{"formula": "AuRbTe4", "sg": "C2/c", "xc": "r2SCAN+rVV10", "electrons per atom (filled shells, Te 5p)": 4.3, "band centre from the valence band top (filled shells, Te 5p) [eV]": -2.39}
{"formula": "TlSrUCl6", "sg": "P-31c", "xc": "r2SCAN+U", "electron mass (in the ab plane) [m_e]": 4.0, "electron mass (along c) [m_e]": 5.7}
{"formula": "O13Ti8", "sg": "R-3", "case": "(10-11) surface", "xc": "r2SCAN", "surface energy [J/m²]": 0.9}
{"formula": "AgO4Se", "sg": "Pnma", "xc": "r2SCAN", "hole mass (along b) [m_e]": 1.4, "hole mass (along c) [m_e]": 1.9, "hole mass (along a) [m_e]": 2.3}
{"formula": "Hf3IrSb2Zr3", "sg": "P-62m", "xc": "r2SCAN", "unscreened plasma energy of free electrons [eV]": 3.38, "least unscreened plasma energy over polarisations [eV]": 1.83, "lowest plasmon [eV]": 17.80, "sunlight absorbed by an opaque piece [%]": 45, "daylight through a 10 nm film [%]": 22, "width of hyperbolic range [eV]": 0.00}
{"formula": "C4Hf3Sc", "sg": "R-3m", "xc": "r2SCAN", "energy of formation [eV per atom]": -0.9}
{"formula": "anorthite (Al2CaO8Si2)", "sg": "P-1", "case": "Al on the Ca site (Al_Ca), 2i position, fractional coordinates 0.19, 0.08, 0.08", "xc": "HSE06", "remark": "further charges may be stable", "transition level above valence band (+1/-1) [eV]": 5.02, "transition level below conduction band (+1/-1) [eV]": 1.70}
{"formula": "ordered Hf0.5Ti0.5S2", "sg": "P-3m1", "case": "(1+1) SL", "xc": "HSE06+D3", "calculated band gap [eV]": 1.2}
{"formula": "CoHf2Ni6", "sg": "C2/m", "xc": "r2SCAN", "site moments (Hf) [μB]": -0.08, "site moments (Co) [μB]": 1.44}
{"formula": "Nb2WMoCo8", "sg": "P3m1", "xc": "PBEsol", "lowest optical phonon at the zone centre (negative if imaginary) [cm⁻¹]": 54.55}
{"formula": "I2SnSr3", "sg": "Immm", "xc": "r2SCAN", "net moment [μB per atom]": 0.0}
{"formula": "Ni2Pt2Zn3", "sg": "C2/m", "xc": "r2SCAN", "absorption of a small sphere in water (400 to 700 nm) [μm²/μm³]": 20, "absorption of a small sphere in water (700 to 1350 nm) [μm²/μm³]": 4.7}
{"formula": "Ca2GaBiSb", "sg": "Pmmn", "xc": "r2SCAN+rVV10", "electrons per atom (filled shells, Ga 4s)": 1.3, "band centre from the Fermi level (filled shells, Ga 4s) [eV]": -6.80, "electrons per atom (filled shells, Ga 4p)": 2.6, "electrons per atom (filled shells, Bi 6s)": 1.8, "band centre from the Fermi level (filled shells, Bi 6s) [eV]": -11.28, "electrons per atom (filled shells, Bi 6p)": 3.8}
{"formula": "Bi2O3", "sg": "P2_1/c", "case": "p-type carriers", "xc": "HSE06+SOC", "highest power factor over relaxation time (300 K) [×10¹⁰ W/(m K² s)]": 7.7, "highest power factor over relaxation time (600 K) [×10¹⁰ W/(m K² s)]": 13, "highest power factor over relaxation time (900 K) [×10¹⁰ W/(m K² s)]": 14}
{"formula": "MnNi6Zn", "sg": "P-6m2", "xc": "r2SCAN", "calculated band gap [eV]": 0.0}
{"formula": "Y2.167Sc3.833WO12", "sg": "R-3", "case": "random alloy", "xc": "HSE06", "calculated band gap [eV]": 4.7}
{"formula": "C17H17FO2", "sg": "P-1", "xc": "r2SCAN+rVV10", "mean electron mass [electron masses]": 5.70}
{"formula": "Ru2Y", "sg": "Fd-3m", "xc": "r2SCAN", "unscreened plasma energy of free electrons [eV]": 4.02, "lowest plasmon [eV]": 10.25, "plasmonic quality −ε1/ε2 at 633 nm": 0.58, "sunlight absorbed by an opaque piece [%]": 30, "daylight through a 10 nm film [%]": 11, "mean interband ε2 from 800 to 2500 nm": 59}
{"formula": "C8H12CuN6O8", "sg": "P2_1/c", "xc": "HSE06", "sizes of the largest moments within atomic spheres (Cu) [μB]": 0.76}
{"formula": "C16H24CoKO10", "sg": "R3", "xc": "HSE06", "calculated band gap [eV]": 5.6}
{"formula": "Ba2F5Fr", "sg": "I4/mmm", "xc": "PBEsol+SOC", "calculated smallest direct gap [eV]": 5.547}
{"formula": "At2BaH2O7", "sg": "C2/c", "xc": "r2SCAN", "energy of formation [eV per atom]": -1.1}
{"formula": "Al3Nb12Zn", "sg": "Pmmm", "xc": "r2SCAN", "wavelength (dip in reflectance) [nm]": 480, "reflectance (dip in reflectance) [%]": 53}
{"formula": "B2Mg2Rh5V", "sg": "P4/mbm", "case": "Ta on the vanadium site (Ta_V), 1-in-4 replacement", "xc": "PBEsol", "density of states within about 0.4 eV of the Fermi level [states/eV per atom]": 0.387, "spin polarisation near the Fermi level [%]": 16.54, "net spin moment of the cell [μB]": 1.513, "largest spin moment on one atom [μB]": 0.540}